DFT results

formula & symmetry & theory & result \\
\hline
LiInSnTe$_{4}$ & I$\bar{4}$ & r2SCAN with spin-orbit coupling & uniaxial spin fraction at the CB edge (r2SCAN) 50 %; r²SCAN spin-splitting energy ΔE at the CBM 0.000 meV; r2SCAN spin splitting at the valence band maximum 18 meV; Rashba parameter at the conduction band minimum (r2SCAN) 0.10 eV Å; Rashba parameter at the VBM (r2SCAN) 0.69 eV Å \\
Bi2InPSe3 & P3m1 & r2SCAN with spin-orbit coupling & uniaxial spin fraction at the CB edge (r2SCAN) 50 %; r²SCAN spin-splitting energy ΔE at the CBM 294 meV; r2SCAN spin splitting at the valence band maximum 141 meV; Rashba parameter at the conduction band minimum (r2SCAN) 2.68 eV Å; ΔE$_{valley}$ (VBM, r2SCAN) 0.000 meV \\
lead hafnium oxide & Amm2 & r2SCAN with spin-orbit coupling & uniaxial spin fraction at the CB edge (r2SCAN) 68 %; r²SCAN spin-splitting energy ΔE at the CBM 25 meV; proportion of spin along one axis at the top of the valence band (r2SCAN meta-GGA) 84 %; r2SCAN spin splitting at the valence band maximum 3 meV; Rashba parameter at the conduction band minimum (r2SCAN) 0.65 eV Å \\
NaTl$_{2}$NbTe$_{4}$ & I$\bar{4}$2m & r2SCAN with spin-orbit coupling & uniaxial spin fraction at the CB edge (r2SCAN) 91 %; r²SCAN spin-splitting energy ΔE at the CBM 92 meV; r2SCAN spin splitting at the valence band maximum 17 meV; Δ$_{SO}$ (r2SCAN+SOC) 0.444 eV \\
CsSbTe$_{2}$ & R3m & r2SCAN with spin-orbit coupling & uniaxial spin fraction at the CB edge (r2SCAN) 50 %; r²SCAN spin-splitting energy ΔE at the CBM 0.000 meV; r2SCAN spin splitting at the valence band maximum 9 meV; Rashba parameter at the conduction band minimum (r2SCAN) 0.07 eV Å; ΔE$_{valley}$ (VBM, r2SCAN) 9 meV \\
K$_{3}$Pb$_{2}$Sn$_{4}$H$_{3}$ & P31m & r2SCAN with spin-orbit coupling & uniaxial spin fraction at the CB edge (r2SCAN) 50 %; r²SCAN spin-splitting energy ΔE at the CBM 91 meV; r2SCAN spin splitting at the valence band maximum 0.000 meV; Rashba parameter at the conduction band minimum (r2SCAN) 3.37 eV Å; Rashba parameter at the VBM (r2SCAN) 0.02 eV Å \\